DFT results

Formula  Symmetry  Method  Result
Ba2Pd8As  Amm2  DFT (r2SCAN)  shear modulus 34.7 GPa; Young's modulus 93.4 GPa; Poisson ratio 0.35; density 9.10 g/cm³; hydrostatic bulk modulus 101 GPa; universal anisotropy index 0.38
Ta<sub>3</sub>W  R-3m  DFT (r2SCAN)  shear modulus 70.3 GPa; Young's modulus 191 GPa; Poisson ratio 0.36; density 17.4 g/cm³; hydrostatic bulk modulus 229 GPa; universal anisotropy index 0.00
Ru4Al3Si  R-3m  DFT (r2SCAN)  shear modulus 125 GPa; Young's modulus 320 GPa; Poisson ratio 0.28; density 8.22 g/cm³; hydrostatic bulk modulus 238 GPa; universal anisotropy index 0.02
F<sub>6</sub>GaInSi  P3m1  DFT (r2SCAN)  shear modulus 5.5 GPa; Young's modulus 15.0 GPa; Poisson ratio 0.36; density 3.92 g/cm³; hydrostatic bulk modulus 16.5 GPa; universal anisotropy index 1.8
Na7In3Se8  P-1  r²SCAN+rVV10  shear modulus 12.7 GPa; Young's modulus 32.7 GPa; Poisson ratio 0.29; density 4.07 g/cm³; hydrostatic bulk modulus 24.6 GPa; universal anisotropy index 0.91
Pd<sub>5</sub>S<sub>2</sub>  C2/c  r²SCAN+rVV10  shear modulus 29 GPa; Young's modulus 81 GPa
Ag<sub>3</sub>BaIn<sub>4</sub>  P4/mmm  DFT (r2SCAN)  shear modulus 17.3 GPa; Young's modulus 46.8 GPa; Poisson ratio 0.35; density 7.41 g/cm³; hydrostatic bulk modulus 51.3 GPa; universal anisotropy index 0.76
Br<sub>2</sub>Ca<sub>6</sub>HN<sub>3</sub>  P-3m1  DFT (r2SCAN)  shear modulus 40 GPa; Young's modulus 98 GPa